Computed values

DFT (r2SCAN) gives tetragonal Sc5Mg4Hf (P4/mmm) an orbital-resolved DOS at E_F for Sc 3d (eV⁻¹ per Sc atom) of 1.16 and an orbital-resolved DOS at E_F for Hf 5d (eV⁻¹ per Hf atom) of 0.83.
DFT (r2SCAN) gives rhombohedral CoNiSi4 (R-3m) an orbital-resolved DOS at E_F for Co 3d (eV⁻¹ per Co atom) of 0.23, an orbital-resolved DOS at E_F for Ni 3d (eV⁻¹ per Ni atom) of 0.10 and an orbital-resolved DOS at E_F for Si 3p (eV⁻¹ per Si atom) of 0.12.
DFT (r2SCAN) gives tetragonal La4PdIn3 (P4/mmm) an orbital-resolved DOS at E_F for La 5d (eV⁻¹ per La atom) of 0.87, an orbital-resolved DOS at E_F for La 4f (eV⁻¹ per La atom) of 0.097, an orbital-resolved DOS at E_F for Pd 4d (eV⁻¹ per Pd atom) of 0.13, an orbital-resolved DOS at E_F for In 5s (eV⁻¹ per In atom) of 0.040 and an orbital-resolved DOS at E_F for In 5p (eV⁻¹ per In atom) of 0.41.
DFT (r2SCAN) gives W3B2 (P4/mbm) an orbital-resolved DOS at E_F for W 5d (eV⁻¹ per W atom) of 0.57 and an orbital-resolved DOS at E_F for B 2p (eV⁻¹ per B atom) of 0.097.